orthorhombic Mg2MnO2(BO3) in Pbam, no. 55
functional: r2SCAN+U
energy above hull: 0.0 meV/atom
density: 3.78 g/cm³
experimental value: density 3.84 g/cm³ (fredrikssonite, measured specific gravity, natural mineral)